First-principles data

## NaBeSb [P6_3/mmc]
HSE06 results
volume of the conventional unit cell: 138.4 Å³
number of atoms in the cell: 6

## vanadium dioxide [I4/mmm]
r2SCAN results
volume of the conventional unit cell (Z = 8): 562.2 Å³

## SiH2F2·H2O [P21]
r2SCAN+D4 results
volume of the conventional unit cell: 190.4 Å³
number of atoms in the cell: 16

## Fe6AlSi [R-3m]
r2SCAN results
volume of the conventional unit cell (hexagonal axes): 277.7 Å³
number of atoms in the cell: 24

## Al8P5Sb3 [Pm]
PET-OMAD-S (machine-learned potential) results
volume of the conventional unit cell: 372.6 Å³
number of atoms in the cell: 16

## Y2InN [R-3m]
r2SCAN results
volume of the conventional unit cell (hexagonal axes, 12 atoms): 253.7 Å³

## Ta2WRh [Fm-3m]
rMS-RPBEl results
volume of the conventional unit cell: 259.7 Å³
number of atoms in the cell: 16

## Zn2STe [R3m]
PET-OMAD-S (machine-learned potential) results
volume of the conventional unit cell (hexagonal axes): 281.7 Å³
number of atoms in the cell: 12

## Co5Cu [P-6m2]
MACE-MPA-0 (machine-learned potential) results
volume of the conventional unit cell (Z = 1): 66.43 Å³

## Sr6Au2S [Pnnm]
r2SCAN results
volume of the conventional unit cell (18 atoms): 728.1 Å³

## Cs4Bi2O5 [Cm]
PBEsol results
volume of the conventional unit cell (Z = 2): 606.2 Å³

## Ag16Ga7Al8VS32 [I-4]
r2SCANh results
volume of the conventional unit cell: 2738 Å³
number of formula units Z: 2

## gray As [R-3m]
r2SCAN+D4 results
volume of the conventional unit cell (hexagonal axes): 132.4 Å³
number of atoms in the cell: 6
volume per atom: 22.06 Å³

## BaPbTiSnO6 [Ama2]
SevenNet-l3i5 (machine-learned potential) results
volume of the conventional unit cell (40 atoms): 626.3 Å³

## antifluorite potassium selenide
PET-OMat-S (machine-learned potential) results
volume of the conventional unit cell (Z = 4): 466.7 Å³

## Sr2PbS4 [P2_1/m]
r2SCAN+rVV10 results
volume of the conventional unit cell: 381.9 Å³
number of atoms in the cell: 14

## La5Ga12 [R-3m]
r2SCAN+rVV10 results
volume of the conventional unit cell (hexagonal axes): 1184 Å³
number of formula units Z: 3
volume per atom: 23.22 Å³

## caesium oxalate [P2_1/c]
r2SCAN results
volume of the conventional unit cell: 619.2 Å³
number of formula units Z: 4

## Al2SeSTe [Cc]
MS0 results
volume of the conventional unit cell (20 atoms): 554.2 Å³
volume per atom: 27.71 Å³

## InGaAl2O6 [R3]
LDA results
volume of the conventional unit cell (hexagonal axes): 287.9 Å³
number of atoms in the cell: 30

## zinc tin nitride [R3m]
optB88-vdW results
volume of the conventional unit cell (hexagonal axes): 170.9 Å³
number of formula units Z: 3

## SrCaZr2O6 [Imm2]
SevenNet-0+D3(BJ) (machine-learned potential) results
volume of the conventional unit cell: 273.9 Å³
number of atoms in the cell: 20
volume per atom: 13.70 Å³

## SiAsH [P3m1]
PBEsol results
volume of the conventional unit cell (3 atoms): 58.44 Å³

## Ga4B2N4AsP [Cm]
PET-MAD-S 1.6+D3(BJ) (machine-learned potential) results
volume of the conventional unit cell (24 atoms): 280.6 Å³
volume per atom: 11.69 Å³